First-principles data

r2SCAN+rVV10 predicts that Bi4Ca2Ga (space group I4/mmm, No. 139) has a width of hyperbolic range of 0.00 eV and a mean interband ε2 from 800 to 2500 nm of 33.

r2SCAN predicts that Li5Hg4Pb (space group P4/mmm) has a width of hyperbolic range of 0.00 eV and a mean interband ε2 from 800 to 2500 nm of 41.